BaGeP$_{2}$S$_{8}$ (space group C2/m, no. 12) by HSE06 -> lowest optical phonon at the zone centre (negative if imaginary) -49.59 cm⁻¹
C18H18Cl2N2O2 (space group P-1) by r2SCAN+rVV10 -> mean electron mass 3.70 m_e
Cd$_{5}$MgS$_{4}$Te$_{2}$ (space group P3m1, no. 156) by r2SCAN -> energy of formation -0.78 eV/atom
Bi$_{12}$O$_{20}$Sn (space group I23, no. 197), Pb$_{\mathrm{Bi}}$ center by r2SCAN with HSE06 band edges -> transition level above valence band (+1/-1) 1.02 eV, transition level below conduction band (+1/-1) 2.49 eV